Computed values

Task: estimate the r2SCAN result for PtNiCo₄ in C2/m.
Answer: total magnetic moment per formula unit 8.7 μB

Q: What does r2SCAN give for Li2AgHgF6 in P1?
A: The net moment is 0.00 μB/formula unit.